DFT results

- Y2Zn2Te (yttrium zinc telluride) [P-6m2]: LDA (VWN) average DOS within approximately ±0.2 eV of the Fermi level 0.666 states/eV per atom
- Ta5Nb4 [I4/mmm]: PET-MAD-S 1.6 (machine-learned potential) volume 18 Å3/atom
- cubic ZrMo2(110)/orthorhombic Ba2ZnBi2(011) interface: r2SCAN+rVV10 with HSE06 band edges (remark: this method failed a lab check: a barrier's change between two metals on one substrate) n-SBH 0.09 eV, p-SBH -0.06 eV
- Al4Sb3As [P-43m], electrons: PBEsol on HSE06 bands + SOC total density-of-states effective mass at 300 K 0.19 mₑ, effective density of states (300 K) 0.20 ×10¹⁹ per cm³, model-predicted Seebeck coefficient α at a doping level of 1e18 cm⁻³ and T = 300 K -230 μV K⁻¹, PF_max (model, 300 K) 22 μW/(cm K²), optical permittivity ε_opt 10.0, static dielectric constant 11.5
- aluminium monosulfide (AlS) [C2/m]: HSE06 calculated minimum direct band gap 3.55 eV, calculated band gap in the presence of spin-orbit coupling 2.60 eV
- tetragonal Cr5B3(001)/defect chalcopyrite ZnAl2Se4(100) interface: r2SCAN+rVV10 with HSE06 band edges (remark: this method failed a lab check: a barrier's change between two metals on one substrate) n-SBH 2.12 eV, p-SBH 1.11 eV
- Sc3Al [P63/mmc]: r²SCAN Sc 3d contribution to N(EF) in states per eV per Sc atom 1.02, Al 3p contribution to N(EF) in states per eV per Al atom 0.18
- Gd2ReB6 (gadolinium rhenium boride) [Pbam]: r²SCAN maximum ρλ over the transport axes 68.3 ×10⁻¹⁶ Ω m², spin polarization of the current 16 %
- GdTcSi (gadolinium technetium silicide) [P4/nmm]: r²SCAN magnitude of e²qQ/h at the Tc site 44.9 MHz, maximum technetium nuclear quadrupole resonance (NQR) frequency 7.48 MHz, principal component of the electric field gradient at the silicon site 0.48 ×10²¹ V/m², asymmetry parameter of the electric field gradient at Si 0.00
- LaPt4Bi12 [Im-3]: r2SCAN+rVV10 average Bader volume per La atom 26.9 Å3, average Bader volume per Pt atom 24.2 Å3, average Bader volume per Bi atom 30.4 Å3
- Rb2KPaF8 [I-4m2]: HSE06 calculated minimum direct band gap 6.78 eV, calculated band gap in the presence of spin-orbit coupling 6.60 eV, calculated smallest direct gap including spin–orbit coupling (SOC) 6.61 eV
- intermetallic HfPdAg [C2/m]: r²SCAN reflectivity at 450 nm 46 %, reflectivity at 550 nm 44 %, reflectivity at 633 nm 41 %, reflectivity at 650 nm 40 %
- Sr2NdSbO6 [P21/c]: r²SCAN magnitude of e²qQ/h at the Sb site 15.6 MHz, maximum antimony nuclear quadrupole resonance (NQR) frequency 4.13 MHz
- Sr2YOsO6 [P21/c], (010) surface, ending in O over O and Sr, from the bulk band edges: HSE06 surface electron affinity χ 3.4 eV
- Ca2CuNiGe2 [P-4m2]: HISS lowest optical-branch frequency at the BZ center (negative for an imaginary mode) 62.92 cm^-1
- Y6CSe5 [C2/m]: r²SCAN (remark: metallic, and in good metals electrons carry most of the heat) ratio of bulk modulus to shear modulus 1.65, vl 5.11 km/s, transverse elastic wave velocity vt 2.96 km/s, average sound velocity 3.29 km/s, Debye temperature θD 345 K, amorphous limit of the lattice thermal conductivity 0.76 W m⁻¹ K⁻¹
- intermetallic Mg13Ir [C2/m]: r²SCAN volume-normalised absorption cross-section of a small spherical particle in water over 400–700 nm 10 μm²/μm³, volume-normalised absorption cross-section of a small spherical particle in water over 700–1350 nm 2.4 μm²/μm³
- Cs2LiP (cesium lithium phosphide) [Cmcm]: r2SCAN+rVV10 shifted to the HSE06 gap n∞ 2.45, optical permittivity ε_opt 5.98, n at 589 nm 3.08, birefringence in the long-wavelength limit 0.049, birefringence Δn at 589 nm 0.185, photon energy at which the direct absorption coefficient reaches 1 μm⁻¹ 2.16 eV
- Pd5Ge (palladium germanide) [C2/m]: r²SCAN Im ε_inter at ħω = 0.5 eV 69, Im ε_inter at ħω = 0.75 eV 47, Im ε_inter at ħω = 1 eV 37, Im ε_inter at ħω = 1.25 eV 31, Im ε_inter at ħω = 1.5 eV 23, Im ε_inter at ħω = 2 eV 16
- intermetallic Ce2Ir7 [R-3m]: r²SCAN total spin magnetic moment with spin-orbit coupling 0.22 μB per formula unit
- Ba2AuIn3 [Cm], at 2 GPa: PBEsol lowest optical-branch frequency at the BZ center (negative for an imaginary mode) 49.28 cm^-1
- Rb2SrBe2H8 (rubidium strontium beryllium hydride) [R-3m]: the RPA on a reaction (on r2SCAN's orbitals, with some energies from r2SCAN) (remark: from its rivals) average energy to remove all H2 in the random phase approximation 1.41 eV per molecule
- Sr2NiF7 (strontium nickel fluoride) [P2_1/c]: HSE06 calculated electronic band gap 3.3 eV
- Cs2K5O2Br3 [I4/mmm]: r2SCAN+rVV10 Cs 5p orbital occupancy per atom 5.9, barycentre of the filled part of the Cs 5p band referenced to the valence band edge Ev -9.17 eV, K 3p orbital occupancy per atom 6.0, barycentre of the filled part of the K 3p band referenced to the valence band edge Ev -13.87 eV, O 2p orbital occupancy per atom 5.4, barycentre of the filled part of the O 2p band referenced to the valence band edge Ev -0.41 eV